First-principles data

compound; symmetry; theory; computed band gap [eV]
Zr3Nb4N8; #8; HSE06 hybrid DFT; 0.33